DFT results

Task: estimate the DFT-LDA result for CuCdGaS₃ in Cm, No. 8 (remark: doubtful: it includes the strain energy of another functional's geometry).
Answer: formation energy from the elements -0.7 eV per atom

Task: estimate the DFT (r2SCAN) result for TlCoNbSe₃ in P2₁/m, No. 11.
Answer: formation energy from the elements -0.7 eV per atom

Task: estimate the vdW-DF-C09 result for MgZnCd2S3Se in Cm.
Answer: formation energy from the elements -1.0 eV per atom

Q: What does r2SCAN+rVV10 give for ordered Mg₀.₇₅Cd₀.₂₅Te in P-43m, No. 215?
A: The formation energy from the elements is -0.9 eV per atom.

Task: estimate the DFT (r2SCAN) result for VPd₅Pt₆ in Cmmm, No. 65.
Answer: formation energy from the elements -0.2 eV per atom

Task: estimate the BEEF-vdW, with its ensemble's spread result for tetragonal lanthanum dicarbide in I4/mmm, No. 139.
Answer: formation energy from the elements -0.2 eV per atom
Experiment gives it a formation enthalpy of -17 kcal/mol (298 K).

Q: What does hybrid DFT (HSE06) give for Ge₇S₅SeTe in R3m, No. 160 (remark: doubtful: it includes the strain energy of another functional's geometry)?
A: The formation energy from the elements is -0.1 eV per atom.

Q: What does DFT (r2SCAN) give for SrAuSi₃ in I4mm, No. 107?
A: The formation energy from the elements is -0.4 eV per atom.

Q: What does r2SCAN+rVV10 give for TlAgRe₂O₈ in C2/m, No. 12?
A: The formation energy from the elements is -1.5 eV per atom.

Q: What does DFT (r2SCAN) give for Ti3Ni2Rh2As4 in Pm?
A: The formation energy from the elements is -0.8 eV per atom.

Q: What does DFT (r2SCAN) give for Cu2BeSnSe4 in I-4?
A: The formation energy from the elements is -0.5 eV per atom.

Task: estimate the DFT (r2SCAN) result for Sc₂Zn₃Sn₃ in Pmmm, No. 47.
Answer: formation energy from the elements -0.3 eV per atom